Calculated properties

Crystal & Method & Resultant moment per magnetic site with spin orientations relaxed [Bohr magnetons] \\
\hline
β-iron(III) oxide & r2SCAN+U & 0.00 \\